## hexagonal GaTi6As2 in P-62m
r2SCAN results
C_abs/V of a small sphere in water (400–700 nm): 15 μm²/μm³
C_abs/V of a small sphere in water (700–1350 nm): 3.8 μm²/μm³

## tetragonal Zn5IrRh4 in P4/mmm
r2SCAN results
C_abs/V of a small sphere in water (400–700 nm): 21 μm²/μm³
C_abs/V of a small sphere in water (700–1350 nm): 6.4 μm²/μm³

## orthorhombic In3Pt2Pd7 in Fmmm
r2SCAN results
C_abs/V of a small sphere in water (400–700 nm): 18 μm²/μm³
C_abs/V of a small sphere in water (700–1350 nm): 4.9 μm²/μm³

## cubic SnAuMgLi in F-43m
r2SCAN results
C_abs/V of a small sphere in water (400–700 nm): 7.7 μm²/μm³
C_abs/V of a small sphere in water (700–1350 nm): 4.2 μm²/μm³